| crystal | space group | theory | reflectance (450 nm) [%] | reflectance (550 nm) [%] | reflectance (633 nm) [%] | reflectance (650 nm) [%] |
|---|---|---|---|---|---|---|
| orthorhombic CaCu10In | Pmmm | r²SCAN | 60 | 66 | 72 | 73 |
| monoclinic Sc4As2PS | P2/m | r²SCAN | 37 | 37 | 34 | 34 |
| tetragonal TaMo3 | P4/nmm | r²SCAN | 57 | 58 | 60 | 61 |
| orthorhombic Ca2Zn2Sn | Immm | r²SCAN | 54 | 62 | 63 | 63 |
| cubic MnCoIrSn | F-43m | r²SCAN | 49 | 44 | 40 | 39 |
| monoclinic BaMgZn | C2/m | r²SCAN | 60 | 49 | 52 | 53 |
| Ta5Ni4As4 | I4/m | r²SCAN | 50 | 51 | 52 | 52 |
| orthorhombic Mg3Ir8B6 | Fmmm | r²SCAN | 45 | 46 | 50 | 51 |
| monoclinic Ca4RuIr2 | C2/m | r²SCAN | 48 | 46 | 44 | 44 |
| cubic ZrAgAuZn | F-43m | r²SCAN | 51 | 47 | 48 | 50 |
| hexagonal ScZrRh6 | P63/mmc | r²SCAN | 52 | 57 | 65 | 66 |
| cubic Fe6Zn2B | Fm-3m | r²SCAN | 47 | 59 | 61 | 62 |
| rhombohedral Sc2Hf2Zr | R-3m | r²SCAN | 46 | 52 | 55 | 56 |
| orthorhombic Pt2Sn | Pnma | r²SCAN | 50 | 50 | 54 | 56 |
| Sc4ON3 | Pm-3m | r²SCAN | 19 | 8 | 2 | 3 |
| monoclinic MgPd3B | Cc | r²SCAN | 48 | 49 | 53 | 54 |